20 µm thick 3C-BN layer doped at 4 × 10¹⁵ cm⁻³
functional: PBE bands corrected to HSE06 with PBE electron-phonon scattering, in an energy-diffusion equation
field at which the electron impact ionization coefficient reaches 10⁴ cm⁻¹: 7.37 MV/cm